Computed values

1. Al5N2P3 (space group Imm2): MS2 calculated lowest direct band-gap energy E_dir 0.364 eV
2. PbPdPaSe3 (space group P21/m): HSE06 hybrid DFT calculated E_g^dir 1.61 eV
3. ScS2 (space group C2/c): r2SCAN+rVV10 magnetic moment 0.0 Bohr magnetons per atom
4. Ba3Al2Sb4 (space group Pnma): r2SCAN+rVV10 enthalpy of formation -0.9 eV atom⁻¹